Computed values

According to r2SCAN, AgAu6Zn4 [I-42m] has an interband ε2 (3 eV) of 4.8 and an interband ε2 (5 eV) of 4.6. At the r²SCAN+rVV10 level, Sn3Se2S [P-3m1] shows an interband ε2 (3 eV) of 19 and an interband ε2 (5 eV) of 4.8. According to r2SCAN, SrIn2Sn3 [C2/c] has an interband ε2 (3 eV) of 11 and an interband ε2 (5 eV) of 3.3. At the r2SCAN level, DyRh2Si2 [I4/mmm] shows an interband ε2 (3 eV) of 9.5 and an interband ε2 (5 eV) of 7.0. At the r2SCAN level, Pd8ZnBi2 [C2/m] shows an interband ε2 (3 eV) of 12 and an interband ε2 (5 eV) of 6.1. At the r2SCAN level, Ti4Mo2Al3 [C2/m] shows an interband ε2 (0.5 eV) of 60, an interband ε2 (0.75 eV) of 49, an interband ε2 (1 eV) of 39, an interband ε2 (1.25 eV) of 34, an interband ε2 (1.5 eV) of 30 and an interband ε2 (2 eV) of 26. According to r2SCAN, Pd3Zn3Si [R-3m] has an interband ε2 (3 eV) of 5.4 and an interband ε2 (5 eV) of 6.2. At the r2SCAN level, La5Zn [P4/mmm] shows an interband ε2 (3 eV) of 9.1 and an interband ε2 (5 eV) of 3.2. According to r2SCAN, ordered PtGa0.5Al1.5 [Pmc21] has an interband ε2 (3 eV) of 15 and an interband ε2 (5 eV) of 9.0. According to r2SCAN, MgRh6SiP3 [P-6m2] has an interband ε2 (3 eV) of 17 and an interband ε2 (5 eV) of 9.7. According to r2SCAN, Er4Rh7Ge6 [Im-3m] has an interband ε2 (0.5 eV) of 53, an interband ε2 (0.75 eV) of 29, an interband ε2 (1 eV) of 16, an interband ε2 (1.25 eV) of 15, an interband ε2 (1.5 eV) of 20 and an interband ε2 (2 eV) of 29. At the r2SCAN level, YScRhIr [F-43m] shows an interband ε2 (3 eV) of 6.9 and an interband ε2 (5 eV) of 10.